formula, symmetry, system, method, remark, result
tetragonal Sr2Ca2As2O, I4/mmm, -, r2SCAN+rVV10, -, average phonon frequency of the Sr atoms 108 cm-1; average phonon frequency of the Ca atoms 205 cm-1; average phonon frequency of the As atoms 130 cm-1; average phonon frequency of the O atoms 343 cm-1
tetragonal BaSrCa2Sb2O, I4mm, -, rSCAN, -, hole effective mass (harmonic mean over directions) 0.254 mₑ
Mg6AgIn5, Cmmm, -, DFT (r2SCAN), -, ρλ along the worst axis 10.9 ×10⁻¹⁶ Ω m²
Pd4Pt, R-3m, -, DFT (r2SCAN), -, density of states at the Fermi energy including spin-orbit interaction 1.60 per eV per atom
amorphous Al54Hf46 oxynitride with 31% N, -, -, r2SCAN+rVV10, a learned potential made the glass, high-frequency dielectric constant 4.32; ε(0) 15.1
monoclinic Ba3V4(PO4)6, P21, -, r2SCAN+U, -, electron density-of-states effective mass 8.3 mₑ; effective DOS N_c (T = 300 K) 6e+20 cm^-3; splitting between the lowest CB and the next like-spin CB 0.00 eV; separation between the spin-up and spin-down conduction band minima 1.26 eV; hole effective mass 31 mₑ; m_h* (DOS) 9.0 mₑ
tetragonal PtGaSi, P4/nmm, -, DFT (r2SCAN), "metallic, and in good metals electrons carry most of the heat", Wiedemann–Franz electronic thermal conductivity at 300 K 40 W/(m·K); ratio of bulk to shear moduli (K/G) 6.77; speed of sound (longitudinal) 4.18 km/s; transverse acoustic velocity 1.47 km/s; average sound velocity 1.67 km/s; θ_Debye 195 K; κ_min 0.61 W/(m·K)
Pd(001)/TiO2-ended SrTiO3(001) interface, -, -, r2SCAN+rVV10, -, interfacial separation 2.15 angstrom
rhombohedral SrSc(BO3)2, R-3, -, DFT (r2SCAN), -, T_C 65 K; T_MF 153 K; θ_CW 153 K; width of the magnon spectrum 694 meV
monoclinic LiS8, Cm, under 1.5 GPa pressure, DFT (r2SCAN), -, distance from S to its farthest first-shell neighbor 1.900 angstrom; relative change in volume ΔV/V_0 -6.329 %
film of Pnma NiSi(001) on I-43d Bi4Ge3O12(100), -, -, r2SCAN+rVV10, -, shortest distance across the interface 1.65 angstrom; potential step due to the interface dipole -0.90 eV
Ta2Ru3IrCo2, Pmm2, -, SevenNet-0 (machine-learned potential), -, formation energy from the elements -0.26 eV per atom
PtAg5, -, "(10-10) film, about 13 Å thick ({11-20} on the underlying hexagonal axes)", BLYP, -, DOS near E_F (about ±0.2 eV) 0.283 states/eV per atom
Ba4N2ClI, R-3m, -, PET-OMat-S (machine-learned potential), -, softest optical mode frequency at q = 0 (negative if unstable) 26.69 cm-1
(201) orthorhombic MgBeSc2O5 surface, Pbam, -, "G0W0 from r2SCAN, with the vacuum from r2SCAN", -, "G0W0 ionization potential of the most stable surface 7.67 eV; E_vac − E_CBM (G0W0, most stable face) 0.52 eV"
tetragonal La2ZrPd9, P4/mmm, "neutral v_{Pd} defect (site 4 of 4), 24-atom cell, chemical potentials of the pure elements", OFR2, doubtful: it includes the strain energy of another functional's geometry, E_f 1.87 eV